First-principles data

At the PBE level, hexagonal CdTe shows a unit cell volume (4 atoms) of 145.1 Å³.